Computed values

HSE06 predicts that rhombohedral Ti₄MoV₃C₄ (#160) has a conventional cell volume (hexagonal axes, Z = 3) of 429.1 Å³ and a volume per atom of 11.92 Å³.
r²SCAN predicts that tetragonal Y₂NiN₂ (#139) has a unit-cell volume (10 atoms) of 142.7 Å³ and a volume per atom of 14.27 Å³.